Simulation summary

Q: What does HSE06 give for MgSn3O7 (space group P-1)?
A: The cell volume (Z = 2) is 259.8 Å³.

Task: estimate the PW91 result for Al$_{2}$PSb (space group R3m).
Answer: cell volume (hexagonal axes) 303.1 Å³ and number of formula units Z 3

Q: What does PBEsol give for CoAg7 (space group I4/mmm)?
A: The cell volume is 256.0 Å³ and the number of atoms in the cell is 16.

Task: estimate the PW91 result for rock-salt ZnTe (space group Fm-3m).
Answer: cell volume 190.9 Å³, number of atoms in the cell 8 and volume per atom 23.86 Å³